Computed values

Formula & Symmetry & Case & experiment & Method & Remark & Result \\
\hline
L10 platinum manganese (101) on top of hexagonal molybdenum disulfide (0001) & - & - & - & r2SCAN+rVV10 & this method failed a lab check: work of separation & interface separation energy 0.966 J/m2 \\
CsRbLi$_2$Cd$_2$Te$_4$ & C222 & - & - & PBEsol & - & m$_e$* 0.16 m0 \\
FrNaFe$_2$Cl$_8$ & C2/m & - & - & r2SCAN+U+rVV10 & - & m$_h$ at 9° to the (100) plane normal 2.4 m0; m*$_h$,b 5.5 m0; hole effective mass at 9° from the c axis 11 m0 \\
Cr$_7$N & C2/m & - & - & r²SCAN & - & net spin moment 0.0 μ_B/atom \\
Tl$_2$TcBrCl$_6$ & P1 & - & - & HSE06 & - & theoretical smallest direct gap 1.78 eV \\
InGaAl2N4 & I-42m & +2.4% biaxial strain in the (001) plane & - & PBEsol & - & E$_{strain}$ 8.619 meV per atom; half-trace of the in-plane stress tensor (compression negative) 4.894 GPa \\
C$_{10}$H$_{11}$N$_3$OS & P$\bar{1}$ & - & - & r2SCAN+rVV10 & - & principal EFG component V$_{zz}$ at the O site 18.0 ×10²¹ V/m²; EFG asymmetry (O) 0.37; modulus of the oxygen nuclear quadrupole coupling e²Qq/h 11.1 MHz; highest zero-field quadrupole resonance frequency of the O nuclei 3.26 MHz; principal EFG component V$_{zz}$ at the S site 20.8 ×10²¹ V/m²; EFG asymmetry (S) 0.74 \\
SbGaTe3 & P21/m & sheet, 2 layers & - & SCAN+rVV10 & - & valence band maximum below the vacuum level 4.9 eV \\
NiCoMnF6 & P42nm & - & - & r2SCAN+U shifted to the HSE06 gap & - & real part of the refractive index at 589 nm with the electric field perpendicular to c 1.54; index of refraction along c at a wavelength of 589 nm 1.55 \\
ordered Mg$_{0.2}$Cd$_{0.8}$O & I4/m & - & - & r²SCAN & - & average on-site harmonic force constant for magnesium 109 N/m; average on-site harmonic force constant for cadmium 144 N/m; average on-site harmonic force constant for oxygen 120 N/m \\
YScAs & P4/nmm & (001) surface, 15.5 Å film & - & HSE06 & - & workfunction 2.4 eV \\
SrRu$_2$Zn$_2$C & P4/mmm & - & - & r²SCAN & metallic, and in good metals electrons carry most of the heat & bulk/shear modulus ratio 1.73; longitudinal speed of sound 5.51 km/s; v$_t$ 3.15 km/s; average speed of sound 3.50 km/s; θ$_{Debye}$ 414 K; κ$_{min}$ 1.0 W/m-K \\
Ga$_{0.6875}$Al$_{0.3125}$As/GaSb$_{0.125}$As$_{0.875}$ heterojunction on GaAs(110) & - & - & - & HSE06 with spin–orbit coupling & - & conduction band offset E$_c$(GaSb0.125As0.875) − E$_c$(Ga0.6875Al0.3125As) -0.240 eV; valence band offset E$_v$(Ga0.6875Al0.3125As) − E$_v$(GaSb0.125As0.875) -0.406 eV; theoretical E$_g$(Ga0.6875Al0.3125As) 1.719 eV; theoretical E$_g$(GaSb0.125As0.875) 1.073 eV \\
SrZn2MnF8 & I-4 & - & - & r2SCAN+U & - & average QTAIM atomic volume of Sr 15.4 Å³; average QTAIM atomic volume of Zn 9.9 Å³; average QTAIM atomic volume of Mn 10.0 Å³; average QTAIM atomic volume of F 13.7 Å³ \\
tantalum nitride (11$\bar{2}$0) [P$\bar{6}$m2] on top of palmierite-type strontium orthovanadate (0001) & - & - & - & r2SCAN+rVV10 & - & shortest nearest-neighbour distance across the interface 2.11 Å; interface dipole potential 3.99 eV \\
rock-salt NaBr & Fm-3m & (110) surface, ending in NaBr over NaBr & NaBr (Fm-3m): surface energy = 0.178 J/m² ((001) face, extrapolated to 0 K, cleavage or contact angle) & r2SCAN+rVV10 & - & specific surface energy 0.4 J/m2 \\
BaIrZn$_2$In & P4/mmm & - & - & r²SCAN & - & elastic stiffness constant C$_{11}$ 179 GPa; elastic stiffness constant C$_{12}$ 17.6 GPa; elastic stiffness constant C$_{13}$ 10.9 GPa; elastic stiffness constant C$_{33}$ 236 GPa; elastic stiffness constant C$_{44}$ 7.3 GPa; elastic stiffness constant C$_{66}$ 21.9 GPa \\
ScPuO$_4$ & R$\bar{3}$m & - & - & HSE06 & - & theoretical smallest direct gap 2.99 eV \\
NiAuZn$_6$ & C2/m & - & - & r²SCAN & - & CIE 1976 lightness 82; CIELAB a* 4; b* (CIELAB color) -3; CIELAB chroma 5 \\
SeO$_2$ (selenium dioxide) & Cc & - & - & r2SCAN+rVV10 and r2SCAN & - & electron Fröhlich coupling constant 4.46; binding energy of the electron polaron 195 meV; Fröhlich coupling constant α for holes 5.79; mean energy of the longitudinal polar phonons 39 meV \\
ordered MgTe$_{0.75}$Se$_{0.25}$ & P$\bar{4}$m2 & - & - & r2SCAN+rVV10 & - & axial strain ε$_a$ (%) at a volume strain of 1% 0.31; per cent change in c-axis length for a unit-cell volume change of 1 per cent 0.38 \\
LiMnVF6 & P42nm & - & - & r2SCAN+U & - & hole effective mass in the ab plane 15 m0 \\
Na$_2$USiO$_6$ & P4$_2$/m & - & - & HSE06 & - & theoretical bandgap energy 4.2 eV \\
Mn$_2$O$_3$F & Imma & - & - & r2SCAN+U & - & E_above_hull 35 meV per atom; crystal density 4.90 g/cm3 \\
YFe$_7$Co$_5$ & Imm2 & - & - & r²SCAN & - & first-neighbor distance r(Co–Co) 2.34 Å; first-neighbor distance r(Fe–Fe) 2.36 Å; closest Fe–Co contact distance 2.42 Å; closest Y–Fe contact distance 3.02 Å \\
Ba$_3$FeF$_9$ & Pnma & - & - & HSE06 & - & theoretical bandgap energy 5.3 eV \\
BaAg2S2 & P-3m1 & interstitial S, in the growth that favours it most & - & r2SCAN with HSE06 band edges & - & E$_f$(q = 0, E$_F$ = E$_{VBM}$) 1.35 eV; E$_f$(q = -1, E$_F$ = E$_{VBM}$) 3.26 eV; E$_f$(q = -2, E$_F$ = E$_{VBM}$) 4.81 eV \\
Ta$_4$AlC$_3$ MAX phase & - & - & - & r²SCAN & - & Bader partial charge averaged over Ta sites 1.52 e; Bader partial charge averaged over Al sites -0.14 e; Bader partial charge averaged over C sites -1.99 e \\
Li$_{10}$B$_{14}$O$_{25}$Cl$_2$ & F23 & p-type carriers & - & r2SCAN with spin–orbit coupling & The holes are so heavy that they may hop rather than move in bands, which the calculation assumes & maximum power factor per unit relaxation time (PF/τ) at room temperature 15 ×10¹⁰ W/(m K² s); maximum power factor per unit relaxation time (PF/τ) at 600 K 13 ×10¹⁰ W/(m K² s); maximum power factor per unit relaxation time (PF/τ) at 900 K 11 ×10¹⁰ W/(m K² s) \\
Rh$_4$Sb$_3$AsSe$_4$ & R3 & - & - & PBEsol & doubtful & static dielectric constant 29 \\
monoclinic hafnium oxide & - & Ca-Si pair (CaHf–SiHf) & - & r²SCAN & some electrons of Ca_Hf–Si_Hf(-3) may be the host's own & pairing energy (positive means attraction) for Ca$_{Hf}^{-2}$ + Si$_{Hf}^{-1}$ ⇌ (Ca$_{Hf}$-Si$_{Hf}$)$^{-3}$ 0.20 eV \\
Hf$_2$FeCo$_3$ & R$\bar{3}$m & - & - & r²SCAN & - & optical dielectric constant (real part, 633 nm) -0.22; imaginary part of the dielectric function at 633 nm 32 \\